## ordered Mg0.5Zn0.5O in P3m1
rigid-ion Morse (force field) results
energy per atom referenced to the Amm2 structure: 94.40 meV atom⁻¹